Calculated properties

When monoclinic Ta5Co (space group P2/m) is calculated with EAM (force field), the unit cell volume is 101.4 Å³ and the number of atoms in the cell is 6. We ran r2SCAN+rVV10 on trigonal NaCa4AlSn3Te4O24 (space group P312) and found that its unit cell volume is 477.7 Å³ and its number of formula units Z is 1.